1. NaInF$_4$ in Cmmm: HSE06 hybrid DFT volume of the unit cell (12 atoms) 175.9 Å³, volume per atom 14.66 Å³
2. MnGa$_4$ in Im-3m: PET-OMat-S (machine-learned potential) volume of the conventional unit cell (Z = 2) 176.6 Å³
3. MnIrCoAl in P4222: r2SCAN meta-GGA unit cell volume 205.0 Å³, number of atoms in the cell 16, volume per atom 12.81 Å³
4. Ag2HgSnTe4 in I-4: r2SCAN+rVV10 conventional cell volume (16 atoms) 533.4 Å³
5. KCu$_2$S$_3$ in Cmcm: r2SCAN+rVV10 conventional cell volume (Z = 4) 486.5 Å³, volume per atom 20.27 Å³
6. Hf$_4$Pt$_3$NiGe$_4$ in R3m: GGA-PBEsol unit-cell volume (hexagonal axes, Z = 3) 661.7 Å³
7. NaNCO in R3m: r2SCAN meta-GGA unit cell volume (hexagonal axes) 165.5 Å³, number of formula units Z 3
8. Na2In2SiS6 in Cc: r2SCANh volume of the unit cell (44 atoms) 1107 Å³
9. ZrCoZn in P2$_1$/m: GGA-PBEsol cell volume V (Z = 2) 89.20 Å³, volume per atom 14.87 Å³
10. monoclinic KO$_3$Cl in P2$_1$/m: GGA-PBEsol unit cell volume 172.5 Å³, number of formula units Z 2
11. LaBS3 in Pna21: GGA-PBE volume of the conventional unit cell 449.6 Å³, number of formula units Z 4
12. HfTaRh2 in P-1: r2SCAN meta-GGA unit cell volume 134.8 Å³, number of atoms in the cell 8
13. SrZn2 in P63/mmc: MACE-MPA-0 (machine-learned potential) unit cell volume 274.2 Å³, number of atoms in the cell 12, volume per atom 22.85 Å³
14. AgCu$_2$Sn$_4$ in R-3m: r2SCAN meta-GGA unit cell volume (hexagonal axes) 448.4 Å³, number of atoms in the cell 21
15. TiGeO$_4$ in Cmmm: r2SCAN meta-GGA unit-cell volume (12 atoms) 118.6 Å³
16. Ce$_2$CdN$_2$Se$_2$ in P4$_2$/nmc: r2SCAN meta-GGA unit cell volume (Z = 2) 292.3 Å³
17. InBiTe$_2$ in R3m: GGA-PBEsol volume of the unit cell (hexagonal axes) 397.5 Å³, number of atoms in the cell 12
18. In$_2$GaBP$_4$ in Pmm2: GGA-PBEsol cell volume (Z = 1) 160.3 Å³, volume per atom 20.04 Å³
19. wurtzite SnC in P63mc: GGA-PBE volume of the unit cell 65.74 Å³, number of formula units Z 2, volume per atom 16.44 Å³
20. Cu24Sn3RuW4S32 in I-42m: r2SCAN meta-GGA unit cell volume 2372 Å³, number of formula units Z 2
21. HfGeBr$_6$ in P312: HSE06+D3 conventional cell volume (Z = 1) 242.7 Å³, volume per atom 30.34 Å³
22. BiAs3O6 in Pnma: r2SCAN+rVV10 cell volume (Z = 4) 650.8 Å³
23. PtSe$_2$ in Pa-3: GFN1-xTB (tight binding) volume of the unit cell 241.6 Å³, number of formula units Z 4, volume per atom 20.13 Å³
24. Bi(N$_3$)$_3$ in P-1: r2SCANh cell volume 284.6 Å³, number of formula units Z 2
25. CrWO$_3$F$_3$ in P1: r2SCAN+U cell volume (Z = 1) 104.2 Å³, volume per atom 13.03 Å³
26. simple cubic Si: GFN1-xTB (tight binding) cell volume V 17.38 Å³, number of atoms in the cell 1
27. Cu3O2(AsO4) in Cmc21: r2SCAN meta-GGA cell volume V 486.4 Å³, number of formula units Z 4
28. cubic Ca$_2$Ge: r2SCAN meta-GGA unit cell volume (12 atoms) 370.6 Å³
29. GdRu$_4$Sn$_6$ in I-42m: r2SCAN meta-GGA volume of the unit cell (22 atoms) 463.3 Å³
30. Mn3Fe13 in Amm2: r2SCAN meta-GGA volume of the conventional unit cell 386.6 Å³, number of formula units Z 2
31. zinc-blende CuBr: PET-OMAD-S+D3(BJ) (machine-learned potential) volume of the conventional unit cell (8 atoms) 168.2 Å³
32. W$_2$RhNi in Pmm2: r2SCAN meta-GGA conventional cell volume (4 atoms) 55.64 Å³